Task: estimate the r2SCAN result for Pt4Y5 (Pnma).
Answer: distance to the convex hull 9 meV per atom, atomisation energy per atom 6.04 eV/atom, DOS(EF) 0.71 per eV per atom, band value of the electronic specific heat coefficient 14.94 mJ/(mol K²), calculated density 9.79 g/cm³ and energy of formation including the spin-orbit interaction -1.205 eV/atom

Task: estimate the r2SCAN result for Ge2IrLa2 (C2/m).
Answer: distance to the convex hull 0.0 meV per atom, atomisation energy per atom 5.50 eV/atom, DOS(EF) 0.65 per eV per atom, band value of the electronic specific heat coefficient 7.60 mJ/(mol K²), calculated density 8.40 g/cm³ and energy of formation including the spin-orbit interaction -0.948 eV/atom

Task: estimate the PBEsol+DMFT result for Ga2HfMg2Rh2Zr (P-4m2).
Answer: Sommerfeld coefficient 11.544 mJ/(mol K²)

Q: What does r2SCAN+rVV10 give for amorphous La0.4Sr0.36Zr0.24O1.44 (remark: a learned potential made the glass)?
A: The vibrational entropy at 300 K is 3.04 k_B per atom and the zero-point energy (ZPE) is 52.0 meV per atom.

Q: What does r2SCAN give for CaGa6 (P4/mmm)?
A: The distance to the convex hull is 14 meV per atom, the atomisation energy per atom is 3.02 eV/atom, the DOS(EF) is 0.27 per eV per atom, the band value of the electronic specific heat coefficient is 4.48 mJ/(mol K²) and the calculated density is 5.46 g/cm³.

Task: estimate the r2SCAN result for NbPt12In3 (P4/mmm).
Answer: distance to the convex hull 0.0 meV per atom, atomisation energy per atom 5.65 eV/atom, DOS(EF) 0.53 per eV per atom, band value of the electronic specific heat coefficient 20.2 mJ/(mol K²), calculated density 17.97 g/cm³ and energy of formation including the spin-orbit interaction -0.508 eV/atom

Task: estimate the r2SCAN+rVV10 result for K6P4Re (P63mc).
Answer: distance to the convex hull 0.0 meV per atom, atomisation energy per atom 3.01 eV/atom, DOS(EF) 0.42 per eV per atom, band value of the electronic specific heat coefficient 11.0 mJ/(mol K²), calculated density 2.66 g/cm³ and energy of formation including the spin-orbit interaction -0.480 eV/atom

Q: What does r2SCAN+rVV10 give for diyttrium tritelluride (Y2Te3) (C2/m)?
A: The vibrational entropy at 50 K is 34.5 J/(mol K), the vibrational entropy at 100 K is 91.0 J/(mol K), the vibrational entropy at 200 K is 167.0 J/(mol K), the vibrational entropy at 298 K is 214.5 J/(mol K), the vibrational entropy at 600 K is 300.5 J/(mol K) and the vibrational entropy at 1000 K is 364.0 J/(mol K).

Q: What does r2SCAN give for NiPSr (P213)?
A: The distance to the convex hull is 53 meV per atom, the atomisation energy per atom is 4.23 eV/atom, the DOS(EF) is 0.31 per eV per atom, the band value of the electronic specific heat coefficient is 2.19 mJ/(mol K²) and the calculated density is 5.04 g/cm³.

Q: What does r2SCAN give for B6ScZr2 (P6/mmm)?
A: The distance to the convex hull is 0.0 meV per atom, the atomisation energy per atom is 6.86 eV/atom, the DOS(EF) is 0.17 per eV per atom, the band value of the electronic specific heat coefficient is 3.51 mJ/(mol K²) and the calculated density is 5.29 g/cm³.

Q: What does r2SCAN+rVV10 give for Cs3InS8U3 (R-3m)?
A: The distance to the convex hull is 45 meV per atom, the atomisation energy per atom is 4.77 eV/atom, the DOS(EF) is 0.30 per eV per atom, the band value of the electronic specific heat coefficient is 10.5 mJ/(mol K²), the calculated density is 5.33 g/cm³ and the energy of formation including the spin-orbit interaction is -1.593 eV/atom.

Task: estimate the r2SCAN result for AuSi3Sr2Zn4 (P-4m2).
Answer: distance to the convex hull 77 meV per atom, atomisation energy per atom 3.07 eV/atom, DOS(EF) 0.27 per eV per atom, band value of the electronic specific heat coefficient 6.3 mJ/(mol K²), calculated density 6.17 g/cm³ and energy of formation including the spin-orbit interaction -0.380 eV/atom

Q: What does r2SCAN give for Y2Pd3Ag2 (C2/m)?
A: The distance to the convex hull is 57 meV per atom, the atomisation energy per atom is 4.38 eV/atom, the DOS(EF) is 0.35 per eV per atom, the band value of the electronic specific heat coefficient is 5.81 mJ/(mol K²) and the calculated density is 8.92 g/cm³.

Q: What does r2SCAN+rVV10 give for ZnSnSbAs (I212121)?
A: The vibrational entropy at 50 K is 24.4 J/(mol K), the vibrational entropy at 100 K is 61.6 J/(mol K), the vibrational entropy at 200 K is 118.0 J/(mol K), the vibrational entropy at 298 K is 155.2 J/(mol K), the vibrational entropy at 600 K is 223.2 J/(mol K) and the vibrational entropy at 1000 K is 274.0 J/(mol K).

Q: What does r2SCAN give for BaCaPb (Pnma)?
A: The constant-volume heat capacity at 50 K is 45.3 J/(mol K), the constant-volume heat capacity at 100 K is 63.6 J/(mol K), the constant-volume heat capacity at 200 K is 71.7 J/(mol K), the constant-volume heat capacity at 298 K is 73.5 J/(mol K), the constant-volume heat capacity at 600 K is 74.4 J/(mol K) and the constant-volume heat capacity at 1000 K is 74.7 J/(mol K).

Task: estimate the r2SCAN result for CaMg6In6 (Immm).
Answer: distance to the convex hull 34 meV per atom, atomisation energy per atom 2.26 eV/atom, DOS(EF) 0.31 per eV per atom, band value of the electronic specific heat coefficient 9.4 mJ/(mol K²) and calculated density 4.64 g/cm³